DFT results

1. HgS (space group P6₃mc): r2SCAN cell volume V 418.9 Å³, number of formula units Z 8
2. Ir₃Te₄ (space group R3̄m): rev-vdW-DF2 cell volume V (hexagonal axes, Z = 3) 493.1 Å³
3. Al₂PAs (space group P3m1): PET-OMat-S (machine-learned potential) cell volume V (12 atoms) 266.0 Å³
4. MgCdSSe (space group R3m): PET-MAD-S 1.6 (machine-learned potential) cell volume V (hexagonal axes) 308.7 Å³, number of formula units Z 3
5. cubic GeTe: PBE+SOC cell volume V 224.0 Å³, number of atoms in the cell 8, volume per atom 27.99 Å³
6. CuAsSe (space group Pbcn): PET-OMat-S (machine-learned potential) cell volume V (72 atoms) 1586 Å³, volume per atom 22.02 Å³
7. KNbS2 (space group P63/mmc): r2SCAN+rVV10 cell volume V 158.5 Å³, number of formula units Z 2
8. BaSn2O5 (space group Pbam): HSE06 cell volume V 477.1 Å³, number of formula units Z 4
9. Zr10CrW (space group P-1): r2SCAN cell volume V (Z = 1) 258.6 Å³
10. zinc-blende CdS: SCAN+rVV10 cell volume V (Z = 4) 199.5 Å³, volume per atom 24.93 Å³
11. K₂Ag₄Cl₄IBr (space group Pm): PET-OMat-S+D3(BJ) (machine-learned potential) cell volume V 343.4 Å³, number of formula units Z 1
12. Ti₂Si (space group I4/mcm): LDA cell volume V 176.5 Å³, number of atoms in the cell 12
13. ZrMoP₂ (space group P6̄m2): PET-OMAD-S (machine-learned potential) cell volume V (Z = 1) 63.69 Å³
14. ThCuSn (space group P6₃/mmc): r2SCAN cell volume V (6 atoms) 142.6 Å³, volume per atom 23.77 Å³
15. GaAlS₃ (space group C2/m): PET-OMAD-S (machine-learned potential) cell volume V 373.1 Å³, number of atoms in the cell 20
16. Cr₂BeSi₃ (space group P3₁12): r2SCAN cell volume V (18 atoms) 202.3 Å³
17. Pd₃PtAg₂S₆ (space group P3̄m1): PBEsol cell volume V (12 atoms) 213.2 Å³
18. FeNi2 (space group P-62m): PBEsol cell volume V (9 atoms) 96.68 Å³
19. C₂H₃N (space group P2₁/c): r2SCAN+rVV10 cell volume V 230.2 Å³, number of formula units Z 4, volume per atom 9.590 Å³
20. Nb2IrPd (space group P4/mmm): N12 cell volume V 63.24 Å³, number of atoms in the cell 4
21. ErBiO₄ (space group C2/c): r2SCAN cell volume V 309.1 Å³, number of formula units Z 4
22. CaNiScO₄ (space group P2₁/c): HSE06 cell volume V (28 atoms) 313.0 Å³
23. WTiPd₄ (space group P4/mmm): SOGGA cell volume V (Z = 1) 87.62 Å³, volume per atom 14.60 Å³
24. Ce₄PdO₉ (space group Fmmm): r2SCAN cell volume V 1488 Å³, number of atoms in the cell 112